CaNiSbO(PO4)2 (Pnma) | r²SCAN+U | highest spin moment in any atom-centred sphere: 1.73 μ_B | average spin splitting in the highest 1 eV of occupied states: 0.000 eV | splitting between spin-up and spin-down bands averaged over the bottom 1 eV of empty states: 0.00 eV | energy of the lowest competing magnetic order relative to the lowest altermagnetic order: 2.4 meV per magnetic atom
Hf3Fe4Ge2Si2 (Immm) | DFT (r2SCAN) | highest spin moment in any atom-centred sphere: 2.17 μ_B | energy of the lowest competing magnetic order relative to the lowest altermagnetic order: -6.0 meV per magnetic atom
Eu2VMoO6 (P-1) | r²SCAN+U | highest spin moment in any atom-centred sphere: 6.39 μ_B
Hf2Fe3Ir (P63/mmc) | DFT (r2SCAN) | highest spin moment in any atom-centred sphere: 2.44 μ_B | energy of the lowest competing magnetic order relative to the lowest altermagnetic order: -253 meV per magnetic atom
MnPtHfO6 (P42nm) | r²SCAN+U | highest spin moment in any atom-centred sphere: 2.63 μ_B | energy of the lowest competing magnetic order relative to the lowest altermagnetic order: -5.1 meV per magnetic atom
FeAuO4 (I41md) | r²SCAN+U | highest spin moment in any atom-centred sphere: 3.87 μ_B | average spin splitting in the highest 1 eV of occupied states: 0.073 eV | splitting between spin-up and spin-down bands averaged over the bottom 1 eV of empty states: 0.10 eV | energy of the lowest competing magnetic order relative to the lowest altermagnetic order: 40 meV per magnetic atom
manganese carbonate (Pnma) | r²SCAN+U | highest spin moment in any atom-centred sphere: 4.29 μ_B | average spin splitting in the highest 1 eV of occupied states: 0.041 eV | splitting between spin-up and spin-down bands averaged over the bottom 1 eV of empty states: 0.019 eV | energy of the lowest competing magnetic order relative to the lowest altermagnetic order: 2.8 meV per magnetic atom [observed: MnCO3 (calcite, R-3c): ordered moment 5 μB (for Mn)]
CsPuNbO6 (Imma) | r²SCAN+U | highest spin moment in any atom-centred sphere: 2.12 μ_B | energy of the lowest competing magnetic order relative to the lowest altermagnetic order: -3.1 meV per magnetic atom